First-principles data

With DFT (LDA), we obtain for MnSnO4 in Cmmm, #65 (remark: other calculations of this phase find no net moment) a total magnetic moment of 3.0 μB per formula unit.
Calculations on Co2NiPt3 in P3m1, #156 with TPSS (remark: another spin order may be lower) yield a magnetic moment of 5.50 μB per formula unit.
Calculations on Mg2SeS in I-42d, #122 with r2SCAN+rVV10 yield a total spin moment per formula unit of 0.00 μB.
With r2SCAN+rVV10, we obtain for TeO2 (tellurium dioxide) in I4_1/a, #88 a net magnetic moment of 0.00 μB per formula unit.
Calculations on wolframite-type nickel molybdate with DFT-HSE06 (remark: not the ground state) yield a total spin moment per formula unit of 2.00 μB.
Calculations on hexagonal palladium silicide with DFT-HSE06 yield a magnetic moment of 0.00 μB per formula unit.
With DFT (LDA), we obtain for VFeCoNi in Pmmm a magnetic moment of 1.33 μB per formula unit.
Calculations on Ba12Sr4MnTi15O48 in Cm, #8 with r2SCANh (remark: the magnetic order is undecided) yield a net magnetic moment of 3.00 μB per formula unit.
With DFT-r2SCAN, we obtain for Fe3Zn in Fm-3m, #225 a total spin moment of 7.9 μB/formula unit.
Calculations on Cr3Te in Fm-3m with DFT (LDA) (remark: another spin order may be lower) yield a magnetic moment of 0.80 μB/formula unit.
With DFT (LDA), we obtain for Sr2FeO3 in Immm, #71 (remark: other calculations of this phase find no net moment) a net magnetic moment of 2.60 μB/formula unit.
With PW91, we obtain for CsMnH3 in Pm-3m, #221 a total magnetic moment per formula unit of 0.00 μB.
With DFT-r2SCAN, we obtain for CaY3Ir8 in R3m, #160 a total spin moment per formula unit of 0.00 μB.
Calculations on MnPt3Pd in Imm2, #44 with r2SCAN-L (remark: not the ground state) yield a total magnetic moment of 4.5 μB per formula unit.
With DFT-PBEsol, we obtain for Li2Nb3O6 in P6_3/mcm, #193 a total magnetic moment per formula unit of 0.00 μB.
With DFT-r2SCAN, we obtain for Zr3Cu4Si4 in Immm a net moment of 0.00 μB/formula unit.
Calculations on K2NiPt2S4 in Fmmm with r2SCAN+rVV10 yield a total magnetic moment of 0.00 μB per formula unit.
Calculations on zircon-type scandium arsenate with DFT-r2SCAN yield a net magnetic moment of 0.00 μB/formula unit.
Calculations on ZnMoO4 (zinc molybdate) in Fd-3m, #227 with DFT-r2SCAN yield a magnetic moment of 0.00 μB per formula unit.
With r2SCAN+rVV10, we obtain for La6AlTe2 in P-62m, #189 a magnetic moment per formula unit of 1.41 μB.
With r2SCAN+rVV10, we obtain for TaNbS4 in Pm a total magnetic moment of 0.00 μB/formula unit.
Calculations on Pd2Be in I4/mmm, #139 with DFT-r2SCAN yield a magnetic moment of 0.00 μB/formula unit.
With r2SCAN+rVV10, we obtain for SbHPOBr3F6 in Pnma a magnetic moment of 0.00 μB/formula unit.
Calculations on Pd6BeZn2Tl in P4/nmm with DFT-r2SCAN yield a total spin moment of 0.00 μB per formula unit.